First-principles data

rhombohedral Sb2Ga2Al3As7 (space group R3m) by DFT-PBEsol -> formation energy -0.1 eV/atom
Cu2ZnSiS4 (space group Pc) by r2SCAN+rVV10 -> density 4.08 g/cm³, energy above the lowest-energy combination of other phases -18 meV/atom, E_coh 4.06 eV/atom [experiment: Cu2ZnSiS4 (orthorhombic, Pmn21): density 3.94 g/cm³]
Ba2Fe2AlF11 (space group P32) by DFT-HSE06 -> theoretical energy gap 4.0 eV
BaAg5(0001) (P6/mmm) grown on BAs(111)B (F-43m) by r2SCAN+rVV10 (remark: this method failed a lab check: work of separation) -> interface separation energy 2.14 J m⁻²
tetragonal ordered Ge0.5Si0.5O2 (space group I4_1md), (001) biaxial strain, ε = -1.5% by DFT-r2SCAN -> strain perpendicular to the (001) plane 0.882 %
hexagonal InSnSb (space group P6_3mc), under uniaxial strain of -1.2% in the [0001] direction by DFT-PBEsol -> frequency of the lowest Γ-point optical mode (negative values denote imaginary frequencies) 50.53 cm⁻¹
tetragonal Mn3Fe7Co2Pd2 (space group P4mm) by SevenNet-l3i5 (machine-learned potential) -> formation energy -0.1 eV/atom
cubic V6CrCo (space group Pm-3) by DFT-r2SCAN -> main component Vzz of the EFG tensor at V 4.98 ×10²¹ V/m², η of the EFG at V 0.26, modulus of the vanadium nuclear quadrupole coupling e²Qq/h 6.27 MHz, highest nuclear quadrupole resonance frequency of vanadium 1.33 MHz, main component Vzz of the EFG tensor at Cr 0.15 ×10²¹ V/m², η of the EFG at Cr 0.16
triclinic ZrC5H5Br3 (space group P-1), free holes by r2SCAN with spin–orbit coupling -> S at carrier concentration 1e+18 cm⁻³ and T = 900 K 734 uV/K, S at carrier concentration 1e+19 cm⁻³ and T = 900 K 536 uV/K, S at carrier concentration 1e+20 cm⁻³ and T = 900 K 337 uV/K, S at carrier concentration 1e+21 cm⁻³ and T = 900 K 140 uV/K
Mg6PtAg2 (space group P-3m1), (10-10) surface, 8.1 Å film by DFT-PBEsol (remark: doubtful: the cells may differ in a second way, such as a distortion that only some of them made, so their differences needn't come from the stated change) -> vacuum work function 3.8 eV
trigonal Rb2AlF6 (space group P-3m1) by BEEF-vdW -> frequency of the lowest Γ-point optical mode (negative values denote imaginary frequencies) 59.35 cm⁻¹
orthorhombic Cu2CdGeTe2Se2 (space group Fmm2), calculated at 300 K by r2SCAN+rVV10 -> cutoff frequency for 50% of the phonon heat transport 26 cm⁻¹, cutoff frequency for 90% of the phonon heat transport 70 cm⁻¹